DFT results

- MgMo2O7 [P2/c]: r²SCAN+U shear elastic modulus 19 GPa, Young's modulus E 49 GPa
- lead fluorosilicate [#166]: r2SCAN meta-GGA shear elastic modulus 26.9 GPa, Young's modulus E 72.0 GPa, negative ratio of transverse to axial strain 0.34, mass per unit volume 6.01 g cm⁻³, bulk modulus (K) 73.1 GPa, universal anisotropy factor AU 0.72
- Rb2Zr(IO3)6 [#148]: r2SCAN meta-GGA shear elastic modulus 21.2 GPa, Young's modulus E 50.0 GPa, negative ratio of transverse to axial strain 0.18, mass per unit volume 4.81 g cm⁻³, bulk modulus (K) 26.0 GPa, universal anisotropy factor AU 0.63
- Ba6Mg19Al4 [#139]: r2SCAN meta-GGA shear elastic modulus 23 GPa, Young's modulus E 54 GPa
- Zr2WCrB2N2 [Amm2], no spin: r2SCAN meta-GGA shear elastic modulus 195 GPa, Young's modulus E 477 GPa
- Sc4Bi2PSe [#10]: r2SCAN meta-GGA shear elastic modulus 46.3 GPa, Young's modulus E 116 GPa, negative ratio of transverse to axial strain 0.25, mass per unit volume 6.37 g cm⁻³, bulk modulus (K) 77.2 GPa, universal anisotropy factor AU 0.55
- Ag2ZrAl [#225]: r2SCAN meta-GGA shear elastic modulus 27.1 GPa, Young's modulus E 75.8 GPa, negative ratio of transverse to axial strain 0.40, mass per unit volume 7.72 g cm⁻³, bulk modulus (K) 124 GPa, universal anisotropy factor AU 7.3
- Sr2CuAg2 [#12]: r2SCAN meta-GGA shear elastic modulus 16.4 GPa, Young's modulus E 42.4 GPa, negative ratio of transverse to axial strain 0.30, mass per unit volume 5.53 g cm⁻³, bulk modulus (K) 33.4 GPa, universal anisotropy factor AU 0.29
- C20H24CoN14O4 [#2]: r²SCAN+rVV10 shear elastic modulus 6.3 GPa, Young's modulus E 16.9 GPa, negative ratio of transverse to axial strain 0.34, mass per unit volume 1.66 g cm⁻³, bulk modulus (K) 12.6 GPa, universal anisotropy factor AU 7.5
- Hf2ZrNi4Bi2Sb2 [#121]: r2SCAN meta-GGA shear elastic modulus 64.8 GPa, Young's modulus E 163 GPa, negative ratio of transverse to axial strain 0.26, mass per unit volume 9.87 g cm⁻³, bulk modulus (K) 113 GPa, universal anisotropy factor AU 0.03
- B2 ScCu [#221]: r²SCAN+rVV10 shear elastic modulus 46 GPa, Young's modulus E 119 GPa
- Cs4Cd3Te7 [Cm]: r²SCAN+rVV10 shear elastic modulus 5 GPa, Young's modulus E 14 GPa